Simulation summary

compound & symmetry & method & result & experiment \\
\hline
Rb2Ba3I8 & C2/m & r²SCAN+rVV10 & energy above hull (E_hull) 98 meV per atom; cohesive energy Ec 3.43 eV per atom; ρ 3.65 g/cm3; ΔHf (incl. SOC) -1.875 eV per atom & - \\
Cs2Rb3Cl5 & C2/m & r²SCAN+rVV10 & energy above hull (E_hull) 54 meV per atom; cohesive energy Ec 3.31 eV per atom; ρ 3.07 g/cm3 & - \\
ordered In0.5Al0.5F3 & P-31c & DFT (r2SCAN) & energy above hull (E_hull) 10 meV per atom; cohesive energy Ec 4.74 eV per atom; ρ 4.42 g/cm3 & - \\
KSnAsS5 & Pbam & r²SCAN+rVV10 & energy above hull (E_hull) 1 meV per atom; cohesive energy Ec 3.46 eV per atom; ρ 3.13 g/cm3; ΔHf (incl. SOC) -0.605 eV per atom & - \\
FrIn3 & I-4m2 & DFT (r2SCAN) & energy above hull (E_hull) 0.0 meV per atom; ρ 6.46 g/cm3; ΔHf (incl. SOC) -0.258 eV per atom & - \\
V5W3O20 & P1 & r²SCAN+U & energy above hull (E_hull) 26 meV per atom; ρ 5.27 g/cm3 & V5W3O20 (monoclinic, R-Nb2O5 type, C2/m): density 5.21 g/cm³ (X-ray density) \\
Rb3AmO4 & P2/c & DFT (r2SCAN) & energy above hull (E_hull) 0.0 meV per atom; cohesive energy Ec 4.03 eV per atom; ρ 5.92 g/cm3; ΔHf (incl. SOC) -2.122 eV per atom & - \\
SrTiO3 & Imma & DFT (r2SCAN) & energy above hull (E_hull) 0.0 meV per atom; cohesive energy Ec 6.45 eV per atom; ρ 5.11 g/cm3 & SrTiO3 (Pm-3m): density 5110 kg/m³ (298 K) \\
C16H16CoN2O4 & P-1 & r²SCAN+rVV10 & energy above hull (E_hull) 158 meV per atom; cohesive energy Ec 5.05 eV per atom; ρ 1.72 g/cm3 & - \\
RbLiGeBr4 & P2_1/m & r²SCAN+rVV10 & energy above hull (E_hull) 50 meV per atom; cohesive energy Ec 3.07 eV per atom; ρ 3.76 g/cm3 & - \\
LaGeTe3 & P21/c & r²SCAN+rVV10 & energy above hull (E_hull) 39 meV per atom; cohesive energy Ec 4.13 eV per atom; ρ 6.05 g/cm3; ΔHf (incl. SOC) -0.967 eV per atom & - \\
Na3Li3In2F12 & Ia-3d & DFT (r2SCAN) & energy above hull (E_hull) 0.0 meV per atom; cohesive energy Ec 4.17 eV per atom; ρ 3.64 g/cm3 & - \\